First-principles data

crystal  space group  system  functional  remark  result
hexagonal V$_{3}$Mg$_{2}$O$_{8}$  P6$_{3}$mc, #186  -  r2SCAN+U  -  bulk modulus 152 GPa
tetragonal CuUAs$_{2}$  P4/nmm, #129  -  r²SCAN  -  mean Bader basin volume (U) 20.3 Å³; mean Bader basin volume (Cu) 12.7 Å³; mean Bader basin volume (As) 21.4 Å³
hexagonal NiSrS$_{3}$  P6$_{3}$/mmc, #194  -  r²SCAN  -  energy of formation -1.01 eV/atom
hexagonal Ca$_{5}$As$_{3}$H  P6$_{3}$/mcm, #193  -  r²SCAN  -  hole mass (in the ab plane) 0.33 m_e; hole mass (along c) 0.16 m_e
I$\bar{4}$ ZnGa$_{2}$Te$_{4}$(100) on top of P2$_{1}$3 ZrOS(100)  -  -  r2SCAN+rVV10 with HSE06 band edges  -  valence offset (film less substrate) 1.89 eV; conduction offset (film less substrate) -0.05 eV
orthorhombic Al$_{3}$CuCo$_{4}$  Pmmm, #47  at 1.5 GPa  GGA-PBEsol  -  net moment 0.08 μB/atom
tetragonal Cu$_{4}$Sr$_{2}$Ge$_{3}$Sb  P$\bar{4}$m2, #115  -  r²SCAN  metallic, and in good metals electrons carry most of the heat  bulk over shear modulus 2.12; longitudinal sound speed 4.35 km/s; transverse sound speed 2.34 km/s; mean sound speed 2.61 km/s; Debye temperature 289 K; minimum lattice thermal conductivity 0.70 W/(m K)
amorphous Hf$_{29.7}$Y$_{8.4}$O$_{41.5}$N$_{20.4}$  -  -  r2SCAN+rVV10  a learned potential made the glass  mean Born charge (Hf) 4.76 e; mean Born charge (N) -3.23 e; mean Born charge (O) -2.63 e; mean Born charge (Y) 3.93 e
tetragonal Au$_{4}$CuMg$_{5}$  P4/mmm, #123  -  r²SCAN  -  resistivity times mean free path along worst axis 10.4 ×10⁻¹⁶ Ω m²
cubic AgCu$_{4}$Sm(100) surface  F$\bar{4}$3m, #216  top layer half a layer of Ag, then 2 Cu  r²SCAN  -  surface energy 1.43 J/m2
brannerite-type V$_{2}$CuO$_{6}$  C2/m, #12  -  r²SCAN  -  quadrupole coupling size (V) 6.15 MHz; highest NQR line (V) 1.30 MHz
tetragonal RhPd$_{2}$Sb  P4/mmm, #123  -  r²SCAN  -  electrons per atom (filled shells, Pd 4d) 9.3; band centre from the Fermi level (filled shells, Pd 4d) -3.15 eV; electrons per atom (filled shells, Rh 4d) 8.5; band centre from the Fermi level (filled shells, Rh 4d) -2.35 eV; electrons per atom (filled shells, Sb 5s) 1.6; band centre from the Fermi level (filled shells, Sb 5s) -10.27 eV
Pd3Pt3Cu2  Pmmm  -  r²SCAN  -  nearest neighbours (Pd–Cu) 2.71 Å; nearest neighbours (Pd–Pt) 2.71 Å; nearest neighbours (Pt–Pt) 2.72 Å
film of Sn(100) on Zr-terminated CaZrO$_{3}$(010) (orthorhombic perovskite structure)  -  -  r2SCAN+rVV10 with HSE06 band edges  -  electron barrier 1.93 eV
tetragonal Fe$_{6}$VGe  P4/mmm, #123  -  r²SCAN  -  density 7.92 g/cm³; energy above competing phases 48 meV/atom; cohesive energy 4.64 eV/atom; states at Fermi level 0.78 per eV per atom
Rb2MgSiS4  Fddd  -  r2SCAN+rVV10  -  electron density of states mass 0.35 m_e; effective density of conduction states at 300 K 5.2e+18 per cm³; distance to the next conduction band 0.47 eV; hole mass 1.8 m_e; hole density of states mass 2.5 m_e; effective density of valence states at 300 K 9.8e+19 per cm³
U3ReO12  Im-3m  -  PET-OMat-S (machine-learned potential)  -  volume 17.1 Å³/atom
ZnAl2SnO6  Cm  -  r2SCAN+rVV10  -  volume 10.2 Å³/atom
cubic WS$_{3}$  Pm$\bar{3}$m, #221  -  TM  -  volume 25.4 Å³/atom
type-I clathrate Ba$_{4}$Si$_{23}$  -  -  r²SCAN  -  energy of formation -0.13 eV/atom
monoclinic Bi$_{2}$Ca$_{2}$O$_{2}$Se$_{3}$  C2/m, #12  -  r2SCAN + spin-orbit coupling  The undoped crystal's own electrons and holes change the coefficient by 10 μV/K or more up to 10¹⁸ per cm³ at 900 K, and the second set's often at heavier doping and lower temperature too. Those values hang on the gap, and on giving electrons and holes the same relaxation time. r2SCAN usually makes a gap too narrow. HSE06 gives these bands a gap of 0.97 eV  undoped Seebeck coefficient (600 K) 144 μV/K; undoped Seebeck coefficient (900 K) 139 μV/K
monoclinic Ni$_{4}$Ti$_{2}$HfAs$_{4}$  Pm, #6  -  r²SCAN  -  elastic constant (C46) 3.0 GPa
triclinic Y$_{2}$BaSi$_{2}$O$_{7}$F$_{2}$  P$\bar{1}$, #2  electron transport  HSE06 + spin-orbit coupling  -  Seebeck coefficient at 300 K (doping 1e+18 per cm³) -435 μV/K; Seebeck coefficient at 300 K (doping 1e+19 per cm³) -242 μV/K; Seebeck coefficient at 300 K (doping 1e+20 per cm³) -90 μV/K; Seebeck coefficient at 300 K (doping 1e+21 per cm³) -35 μV/K
trigonal V$_{2}$IrBaO$_{8}$  P$\bar{3}$, #147  -  r2SCAN shifted to the HSE06 gap  -  calculated onset above band gap 0.00 eV; onset of direct absorption at 10 per μm 1.28 eV; direct absorption at 589 nm 2.3 per μm; efficiency of an ideal solar cell 0.5 μm thick by direct absorption 18.4 %
rhombohedral YHo$_{3}$Li$_{4}$S$_{8}$  R$\bar{3}$m, #166  -  r²SCAN  -  hole mass (in the ab plane) 2.2 m_e; hole mass (along c) 0.45 m_e
La2PtAg3  Pmm2  -  r²SCAN  -  plasma frequency 3.97 eV; rms Fermi velocity 4.48 ×10⁵ m/s; resistivity times mean free path 15.1 ×10⁻¹⁶ Ω m²; lowest plasma frequency 3.49 eV; highest plasma frequency 4.35 eV; resistivity times mean free path along best axis 12.8 ×10⁻¹⁶ Ω m²
rhombohedral Ba$_{2}$TlKBr$_{6}$  R3, #146  -  HSE  -  calculated band gap 5.20 eV
MgMn2O4  I41/amd  -  r2SCAN+U  -  vibrational free energy (50 K) 71 meV/atom; vibrational free energy (100 K) 71 meV/atom; vibrational free energy (200 K) 64 meV/atom; vibrational free energy (298 K) 51 meV/atom; vibrational free energy (600 K) -25 meV/atom; vibrational free energy (1000 K) -180 meV/atom
La12ZnSi5  Immm  -  r²SCAN  -  field gradient Vzz (Zn) -0.52 ×10²¹ V/m²; field gradient's asymmetry (Zn) 0.44; quadrupole coupling size (Zn) 1.53 MHz; highest NQR line (Zn) 0.444 MHz
La2MnCuAs2O2  P-4m2  -  HSE  -  calculated gap of one spin 1.99 eV
ZrFeNiSi2  I-4m2  (100) surface, 3.7 Å film  r²SCAN  -  density of states within about 0.2 eV of the Fermi level 0.546 states/eV per atom
rhombohedral Au$_{15}$Sr$_{2}$Sb$_{2}$  R$\bar{3}$m, #166  -  r²SCAN  -  absorption of a small sphere in water (400 to 700 nm) 23 μm²/μm³; absorption of a small sphere in water (700 to 1350 nm) 4.1 μm²/μm³